Calculated properties

At the DFT-r2SCAN level, Co3W on amorphous HfO2 (remark: a learned potential made the glass) shows a vacuum work function of the electrode cleaved from the insulator of 4.338 eV and a work of separation with slabs frozen at the interface geometry of 2.355 J/m^2.

At the DFT-r2SCAN level, Pd3Te2 (space group Ibam) shows a density of states at the Fermi level with spin-orbit coupling of 0.61 per eV per atom.